Computed values

Within r2SCAN+U, Cu<sub>2</sub>NiO<sub>3</sub> [C2/c, No. 15] is found to have a net moment of 0.00 μB/formula unit.
Within r2SCAN+U+rVV10, Cu(IO<sub>3</sub>)<sub>2</sub> [P2<sub>1</sub>/m, No. 11] (remark: the magnetic order is undecided) is found to have a net moment of 1.00 μB/formula unit.
Within r2SCAN+U+rVV10, CsTlMnCl<sub>4</sub> [P4/nmm, No. 129] is found to have a net moment of 0.00 μB/formula unit.
Sc<sub>4</sub>Ir<sub>5</sub>In [P4/m, No. 83] was studied in GGA-PBE, where its net moment equals 0.00 μB/formula unit.
Within r²SCAN, TmRh₆As₄ [P6̄m2, hexagonal] (remark: 4f moments left out) is found to have a net moment of 0.00 μB/formula unit.
Cu<sub>2</sub>ZnIn<sub>2</sub>Se<sub>5</sub> [Cm, No. 8] was studied in HSE06, where its net moment equals 0.00 μB/formula unit.
Within revPBE, MnS [R-3m] is found to have a net moment of 0.00 μB/formula unit.
CuMnO3 [P-1] was studied in r2SCAN+U, where its net moment equals 2.0 μB/formula unit.